Calculated properties

Crystal  Space group  System  Functional  ⟨ε_⊥⟩ [%]
Ti2GaC  R3m  +2% [1-100] uniaxial strain  r²SCAN  -0.356